Computed values

YGaO3 (space group C2/m)
functional: GGA-PBEsol
cell volume V: 262.7 Å³
number of atoms in the cell: 20

V5Cr (space group Cmmm)
functional: r²SCAN
volume of the conventional unit cell (Z = 2): 156.4 Å³

SnGe9 (space group I-4m2)
functional: GFN1-xTB (tight binding)
unit cell volume: 501.1 Å³
number of formula units Z: 2
volume per atom: 25.05 Å³

Y3In5O12 (space group Ia-3d)
functional: r²SCAN
cell volume (160 atoms): 2198 Å³

Hg3Te2F2 (space group I2_13)
functional: MS1
cell volume V (28 atoms): 728.7 Å³

SrLa4Te6 (space group Cmcm)
functional: r2SCAN+rVV10
conventional cell volume: 1595 Å³
number of atoms in the cell: 44
volume per atom: 36.24 Å³

B2 NiAl (space group Pm-3m)
functional: r²SCAN
unit-cell volume (2 atoms): 23.46 Å³
volume per atom: 11.73 Å³

CsCl-type iron monosilicide
functional: r²SCAN
unit cell volume: 20.27 Å³
number of atoms in the cell: 2

Nb6SiC3 (space group P2_1/m)
functional: r²SCAN
unit cell volume (Z = 2): 275.2 Å³
volume per atom: 13.76 Å³

Li6Cd2O2(O2)3 (space group R3m)
functional: r2SCAN+rVV10
cell volume V (hexagonal axes, 48 atoms): 467.0 Å³

PtCuAl4 (space group Cmmm)
functional: r²SCAN
unit-cell volume (12 atoms): 200.7 Å³
volume per atom: 16.72 Å³

Sc2NiSi3 (space group Fmmm)
functional: r²SCAN
conventional cell volume: 778.6 Å³
number of atoms in the cell: 48
volume per atom: 16.22 Å³

RhSbSe (space group P2_13)
functional: HSE
unit cell volume (12 atoms): 236.0 Å³

ZnAu2Al (space group P4/mmm)
functional: rMS-RPBEl
conventional cell volume (Z = 1): 63.16 Å³
volume per atom: 15.79 Å³

K2AlInTe4 (space group I-42m)
functional: r2SCAN+D3(BJ)-ATM
unit cell volume (16 atoms): 529.3 Å³
volume per atom: 33.08 Å³

Co21Ga2B6 (space group Fm-3m)
functional: r²SCAN
volume of the conventional unit cell (Z = 4): 1123 Å³